{"compound": "Y2SiI2", "space_group": "R-3m, No. 166", "method": "r2SCAN+rVV10 shifted to the HSE06 gap", "n∞": 3.41, "ε_inf": 11.6, "589 nm refractive index": 2.26, "Δn (long-wavelength limit)": 0.885, "birefringence at 589 nm": 1.441, "photon energy at which the direct absorption coefficient reaches 1 μm⁻¹ [eV]": 0.90}
{"compound": "BaAu2F12", "space_group": "P-43m", "method": "r2SCAN shifted to the HSE06 gap", "n∞": 1.64, "ε_inf": 2.68, "589 nm refractive index": 1.67, "Abbe value": 25, "photon energy at which the direct absorption coefficient reaches 1 μm⁻¹ [eV]": 3.65, "calculated onset energy in excess of the band gap Eg [eV]": 0.07}
{"compound": "Cs2UBr6 (dicesium uranium hexabromide)", "space_group": "Fm-3m, No. 225", "method": "r2SCAN+U shifted to the HSE06 gap", "n∞": 1.77, "ε_inf": 3.14, "589 nm refractive index": 1.81, "Abbe value": 27, "photon energy at which the direct absorption coefficient reaches 1 μm⁻¹ [eV]": 3.14, "calculated onset energy in excess of the band gap Eg [eV]": 0.13}
{"compound": "Na2Cd3Si3O10", "space_group": "C2/c, No. 15", "method": "r2SCAN shifted to the HSE06 gap", "n∞": 1.69, "ε_inf": 2.87, "589 nm refractive index": 1.71, "Δn (long-wavelength limit)": 0.027, "birefringence at 589 nm": 0.030, "Abbe value": 48}
{"compound": "Cs2BaI4", "space_group": "C2/m", "method": "r2SCAN+rVV10 shifted to the HSE06 gap", "n∞": 1.81, "ε_inf": 3.28, "589 nm refractive index": 1.86, "Δn (long-wavelength limit)": 0.024, "birefringence at 589 nm": 0.026, "Abbe value": 26}
{"compound": "barium silver tungsten oxide BaAgW2O8", "space_group": "P-1, No. 2", "method": "r2SCAN shifted to the HSE06 gap", "n∞": 2.35, "ε_inf": 5.50, "Δn (long-wavelength limit)": 0.837, "birefringence at 589 nm": 0.434, "photon energy at which the direct absorption coefficient reaches 1 μm⁻¹ [eV]": 1.91, "calculated onset energy in excess of the band gap Eg [eV]": 0.27}
{"compound": "copper scandium indium oxide Cu2ScInO4", "space_group": "P-3m1, No. 164", "method": "r2SCAN shifted to the HSE06 gap", "n∞": 2.11, "ε_inf": 4.45, "589 nm refractive index": 2.19, "Δn (long-wavelength limit)": 0.153, "birefringence at 589 nm": 0.190, "photon energy at which the direct absorption coefficient reaches 1 μm⁻¹ [eV]": 3.53}
{"compound": "strontium lanthanum niobium nitride Sr2LaNbN4", "space_group": "Pmn21, No. 31", "method": "r2SCAN shifted to the HSE06 gap", "n∞": 2.35, "ε_inf": 5.54, "589 nm refractive index": 2.49, "Δn (long-wavelength limit)": 0.064, "birefringence at 589 nm": 0.096, "photon energy at which the direct absorption coefficient reaches 1 μm⁻¹ [eV]": 3.13}
{"compound": "C10H22O4SeSn2", "space_group": "P-1, No. 2", "method": "r2SCAN+rVV10 shifted to the HSE06 gap", "n∞": 1.69, "ε_inf": 2.85, "589 nm refractive index": 1.71, "Δn (long-wavelength limit)": 0.040, "birefringence at 589 nm": 0.042, "Abbe value": 43}
{"compound": "thallium holmium scandium selenide Tl3Ho2ScSe6", "space_group": "C2/m, No. 12", "method": "r2SCAN+rVV10 shifted to the HSE06 gap", "n∞": 2.79, "ε_inf": 7.81, "589 nm refractive index": 3.09, "Δn (long-wavelength limit)": 0.122, "birefringence at 589 nm": 0.179, "photon energy at which the direct absorption coefficient reaches 1 μm⁻¹ [eV]": 2.57}
{"compound": "rubidium promethium protactinium sulfide Rb2Pm2PaS6", "space_group": "C2/m, No. 12", "method": "r2SCAN+rVV10 shifted to the HSE06 gap", "n∞": 2.12, "ε_inf": 4.48, "589 nm refractive index": 2.40, "Δn (long-wavelength limit)": 0.192, "birefringence at 589 nm": 0.619, "photon energy at which the direct absorption coefficient reaches 1 μm⁻¹ [eV]": 1.94}
{"compound": "barium manganese iridium oxide Ba2MnIrO6", "space_group": "Fm-3m, No. 225", "method": "r2SCAN+U shifted to the HSE06 gap", "n∞": 2.73, "ε_inf": 7.48, "589 nm refractive index": 2.85, "photon energy at which the direct absorption coefficient reaches 1 μm⁻¹ [eV]": 0.91, "calculated onset energy in excess of the band gap Eg [eV]": 0.09, "photon energy at which the direct absorption coefficient reaches 10 μm⁻¹ [eV]": 2.48}